DFT results

[r2SCAN+U] Cs2MnSn3O8 (R3m): Curie Weiss temperature = -10 K
[r2SCAN+rVV10 with HSE06 band edges] Cs2RbGe2Br7 (No. 12), Rb-on-Cs antisite defect, chemical potentials set by the host's decomposition products: formation energy with Fermi level at valence band top (charge 0) = 0.12 eV
[r2SCAN+rVV10 with HSE06 band edges] PbTiO3(100) (P4mm) with a CaGa2As2(10-14) (R-3m) overlayer: valence offset (film less substrate) = 3.05 eV, conduction offset (film less substrate) = 0.60 eV
[r2SCAN+rVV10 with HSE06 band edges] BiInS3 (No. 62), Pb-for-Bi substitution (remark: further charges may be stable): transition level above valence band (+1/-1) = 0.38 eV, transition level below conduction band (+1/-1) = 1.79 eV
[r2SCAN+rVV10] TlSc2I6 (No. 12): field gradient Vzz (Tl) = -4.38 ×10²¹ V/m², field gradient's asymmetry (Tl) = 0.27, field gradient Vzz (Sc) = 2.18 ×10²¹ V/m², field gradient's asymmetry (Sc) = 0.43, quadrupole coupling size (Sc) = 11.6 MHz, highest NQR line (Sc) = 2.43 MHz
[DD-RSH-CAM] Ge2STeSe2 (No. 8): calculated band gap = 2.06 eV
[GGA-PBEsol] Hf2CoN (Cmcm): volume = 13.5 Å³/atom
[r2SCAN+rVV10 with HSE06 band edges] ordered Mg0.2Cd0.8S (No. 160), S interstitial, growth conditions most conducive to defect formation: formation energy with Fermi level at valence band top (charge +2) = 1.03 eV, formation energy with Fermi level at valence band top (charge +1) = 0.99 eV, formation energy with Fermi level at valence band top (charge 0) = 1.23 eV, formation energy with Fermi level at valence band top (charge -1) = 4.04 eV, formation energy with Fermi level at valence band top (charge -2) = 6.29 eV
[r²SCAN] La2YTa3O12 (No. 15) (remark: without LO-TO splitting): top optical phonon = 809 cm-1
[r2SCAN+U] MgMn(SeO4)2 (No. 119), at a temperature of 300 K: frequency below which heat is carried (50%) = 81 cm-1, frequency below which heat is carried (90%) = 266 cm-1
[r²SCAN] RhInSn2 (No. 63): states at the Fermi level = 0.36 per eV per atom
[r2SCAN+rVV10] NbHSeS (No. 160): layer thickness between outermost nuclei = 3.38 Å, layer strain when freed = 0.0 %, layer spacing in the crystal = 6.50 Å, shortest contact between layers = 3.68 Å